First-principles data

We ran GGA-PBEsol on O6 Si2 Sn1 (space group Ima2, no. 46) and found that its unit cell volume is 543.5 Å³, its number of atoms in the cell is 36 and its volume per atom is 15.10 Å³.
When K2Ge3O7 (space group Cmc21) is calculated with r2SCAN+rVV10, the cell volume V is 828.0 Å³ and the number of atoms in the cell is 48.
When barium palladium germanide (BaPdGe) (space group P2$_{1}$3, no. 198) is calculated with GGA-PBE, the cell volume is 321.7 Å³ and the number of atoms in the cell is 12.
We ran GFN1-xTB (tight binding) on rhombohedral tungsten(IV) sulfide (remark: doubtful: it relaxed to a cell whose proportions differ from the given one's by over 8%) and found that its unit-cell volume (hexagonal axes, 9 atoms) is 152.5 Å³ and its volume per atom is 16.95 Å³.
We ran HSE06 hybrid DFT on Cs2LiBiI6 (space group Fm-3m) and found that its unit cell volume (Z = 4) is 1779 Å³.
We ran HSE06 hybrid DFT on barium indium oxide (space group Ima2, no. 46) and found that its volume of the unit cell (36 atoms) is 610.6 Å³.
We ran r2SCAN meta-GGA on Ag1 Al1 S6 Te2 Zn6 (space group Pmn2$_{1}$, no. 31) and found that its conventional cell volume (Z = 2) is 707.5 Å³ and its volume per atom is 22.11 Å³.
When Al1 B5 P6 (space group Amm2, no. 38) is calculated with PBE+D3(BJ), the unit cell volume (Z = 2) is 392.0 Å³.
We ran GGA-PBE on As2 Ga1 In2 Sb1 (space group Imm2, no. 44) and found that its cell volume V is 354.5 Å³ and its number of formula units Z is 2.
When the Co-Cu-Ag compound CoCuAg$_{2}$ (space group P4/mmm, no. 123) is calculated with DFT-LDA, the volume of the unit cell is 53.35 Å³ and the number of atoms in the cell is 4.
We ran r2SCAN+rVV10 on yttrium nickel titanium sulfide (YNiTiS$_{5}$) (space group R3, no. 146) and found that its unit-cell volume (hexagonal axes) is 4908 Å³, its number of formula units Z is 30 and its volume per atom is 20.45 Å³.
When Ge2 Pd2 S4 Se1 Te1 (space group Cm, no. 8) is calculated with vdW-DF-cx, the unit cell volume is 454.1 Å³, the number of formula units Z is 2 and the volume per atom is 22.71 Å³.